r2SCAN+rVV10 predicts that CrTeI (space group P2₁/m, No. 11) has a unit cell volume (Z = 2) of 178.1 Å³.